Simulation summary

Calculations on a triclinic HfZrO4(001)/fcc Rh(100) junction with r2SCAN+rVV10 (remark: an idealized interface; this method failed its lab check) yield an inverse areal capacitance of the interface with ions held fixed of 0.0 m²/F and an added EOT (electronic response only) of 0.0 Å.